DFT results

## K6PdF12 in R-3
r²SCAN results
conventional cell volume (hexagonal axes, Z = 3): 1073 Å³
volume per atom: 18.83 Å³

## In(OH)2F in No. 9
r²SCAN results
unit cell volume: 233.0 Å³
number of formula units Z: 4
volume per atom: 9.710 Å³

## B2 LuCd
r²SCAN results
unit cell volume (2 atoms): 48.62 Å³
volume per atom: 24.31 Å³

## Na2ScBO4 in I-4
optPBE-vdW results
cell volume: 192.9 Å³
number of formula units Z: 2

## UVS3 in No. 62
r²SCAN results
volume of the unit cell: 394.2 Å³
number of formula units Z: 4

## CsCl-type CsI in Pm-3m
PBEsol results
unit cell volume: 91.91 Å³
number of formula units Z: 1

## CuInAl3GaSe8 in No. 160
r²SCAN results
unit-cell volume (hexagonal axes): 923.1 Å³
number of formula units Z: 3

## ordered Ti1.5Hf0.5AlC in No. 156
WC results
cell volume (8 atoms): 115.6 Å³
volume per atom: 14.44 Å³

## YPtGe in No. 62
r²SCAN results
conventional cell volume (12 atoms): 232.4 Å³
volume per atom: 19.37 Å³

## OsAlO4 in No. 14
r²SCAN results
volume of the conventional unit cell (Z = 2): 118.6 Å³

## LaNi2Ga in No. 194
PBEsol results
unit-cell volume: 141.6 Å³
number of atoms in the cell: 8

## WNi3Zn2 in No. 123
r²SCAN results
cell volume V (Z = 1): 72.40 Å³
volume per atom: 12.07 Å³

## K2SnTaO6 in Fm-3m
SevenNet-l3i5 (machine-learned potential) results
cell volume V (40 atoms): 547.7 Å³

## rock-salt LaAs in No. 225
r²SCAN+rVV10 results
cell volume V: 235.6 Å³
number of atoms in the cell: 8

## CsPrCdSe3 in Cmcm
r²SCAN+rVV10 results
cell volume (Z = 4): 787.4 Å³

## Zr2ReIn in No. 123
r²SCAN results
conventional cell volume: 80.00 Å³
number of formula units Z: 1
volume per atom: 20.00 Å³